{"compound": "AlGa4Mn", "space_group": "I4/mcm, No. 140", "method": "r²SCAN", "formation enthalpy [eV/atom]": -0.04}
{"compound": "NbMoS4", "space_group": "Pmmn, No. 59", "method": "PET-OMAD-S (machine-learned potential)", "remark": "doubtful: it includes the strain energy of another functional's geometry", "formation enthalpy [eV/atom]": -1.06}
{"compound": "ZrCuGa", "space_group": "P63/mmc", "method": "r²SCAN", "formation enthalpy [eV/atom]": -0.49}
{"compound": "TiMoRu3Ni3", "space_group": "P4mm", "method": "mBEEF", "formation enthalpy [eV/atom]": -0.21}
{"compound": "Ga2Ba3As4", "space_group": "Pnma, No. 62", "method": "HSEsol", "formation enthalpy [eV/atom]": -1.02}
{"compound": "Ru5Ta2", "space_group": "R-3m, No. 166", "method": "PET-OMAD-S (machine-learned potential)", "formation enthalpy [eV/atom]": 0.12}
{"compound": "Cu3LaO6", "space_group": "C2/c, No. 15", "method": "r²SCAN", "formation enthalpy [eV/atom]": -1.40}
{"compound": "AcLaN2", "space_group": "Cm, No. 8", "method": "r²SCAN+rVV10", "formation enthalpy [eV/atom]": -1.47}